DFT results

Q: What does DFT-r2SCAN give for O6PbRaSi2 (Cmcm)?
A: The m_e* is 0.82 m_0.

Task: estimate the r2SCAN with HSE06 band edges result for Ho/AlAs(001) (remark: this method failed a lab check: a barrier's change between two contacts on one III–V crystal; this method failed a lab check: a barrier's change between two nitrides or other such compounds on Si or Ge; 4f levels left out).
Answer: n-type Schottky barrier height 0.44 eV and p-type Schottky barrier height 1.56 eV